ZnAl3GeN5 in P2221; HISS; calculated bandgap energy E_g from HISS 4.64 eV; calculated excess of the smallest direct bandgap over the fundamental bandgap at the HISS level 0.00 eV